Within r²SCAN, Al2Ga2La [I4/mmm] is found to have a cell volume of 202.7 Å³ and a number of atoms in the cell of 10.
Within r²SCAN, GaZn8Ag2 [C2/m] is found to have a cell volume of 333.6 Å³ and a number of formula units Z of 2.
VGaC2 [P3m1] was studied in PET-OMAD-S (machine-learned potential), where its cell volume (Z = 2) equals 93.24 Å³.
Within r²SCAN, quaternary Heusler SnNiCoMn [F-43m] is found to have a cell volume (16 atoms) of 220.0 Å³ and a volume per atom of 13.75 Å³.